First-principles data

We ran r2SCAN+rVV10 and r2SCAN on rock-salt PbSe [Fm-3m] and found that its scattering efficiency of the strongest Raman line is 0 ×10⁻⁹ per cm per sr, its total Raman scattering efficiency S is 0 ×10⁻⁹ per cm per sr and its mean ε_∞ is 17.58. Measurements on PbSe (Fm-3m) find an electronic permittivity of 22.9 (NaCl type, 300 K).